Simulation summary

| crystal | space group | theory | remark | net magnetization [μB/atom] |
|---|---|---|---|---|
| MnHAsO3 | P-1 | r²SCAN+U | - | 0.0 |
| K2CuP | Cmcm, no. 63 | DFT-PBE | - | 0.0 |
| CoBr2 | I-42d | DFT-r2SCAN | - | 0.0 |
| Cs2Au2ICl5 | Pmm2 | DFT-r2SCAN | - | 0.0 |
| K3Ni2P2 | C2/m, no. 12 | DFT-PBEsol | - | 0.0 |
| TlAgTe | P213, no. 198 | r²SCAN+rVV10 | - | 0.0 |
| LiAlC | P4/nmm, no. 129 | r²SCAN+rVV10 | - | 0.0 |
| Ca2RuO4 | Cmce, no. 64 | DFT-r2SCAN | the magnetic order is undecided | 0.3 |
| Gd4CO4 | R-3m | DFT-PBE | - | 0.0 |
| NaAlSnS4 | I-4 | DFT-r2SCAN | - | 0.0 |
| B3 BeS | - | DFT-r2SCAN | - | 0.0 |
| CrVBr4 | C2/c, no. 15 | r²SCAN+U | - | 0.0 |
| Cs2MnGeCl6 | Fm-3m | DFT-r2SCAN | - | 0.0 |
| Mn2Se2O7 | C2, no. 5 | DFT-HSE06 | - | 0.0 |
| Na2HgTiO4 | Amm2 | r²SCAN+rVV10 | - | 0.0 |
| FeSnF4 | I4 | r²SCAN+U | the magnetic order is undecided | 0.7 |
| W3BC | Cmcm, no. 63 | DFT-r2SCAN | - | 0.0 |
| Rb2Hg3O4 | Ibam, no. 72 | DFT-r2SCAN | - | 0.0 |
| Ba5Ga | P4/mmm | DFT (LDA) | - | 0.0 |
| WReP | F-43m, no. 216 | rev-vdW-DF2 | - | 0.0 |
| Mn3CuIn10 | P63/mmc | DFT-PBE | - | 0.0 |
| Pb(OH)3 | R3, no. 146 | DFT-r2SCAN | - | 0.0 |
| Bi2O3 | R-3m, no. 166 | DFT-PBE | - | 0.0 |
| beta-CsSnI3 | - | r²SCAN+rVV10 | - | 0.0 |
| Lu3Zr4Pd8 | I4mm, no. 107 | DFT-r2SCAN | - | 0.0 |
| BeVO2 | P3m1, no. 156 | r²SCAN+U | - | 0.0 |
| SrTeO3 | P213, no. 198 | DFT-PBE | - | 0.0 |
| TlCaBr3 | Cmcm, no. 63 | r²SCAN+rVV10 | - | 0.0 |
| Li3Pd4Pb | I4/mmm, no. 139 | DFT-r2SCAN | - | 0.0 |
| BaMgCdAs2 | I-4m2, no. 119 | r²SCAN+rVV10 | - | 0.0 |
| K2S | Pnma | r²SCAN+rVV10 | - | 0.0 |
| ZrBe4C3 | R-3m | DFT-PBE | - | 0.0 |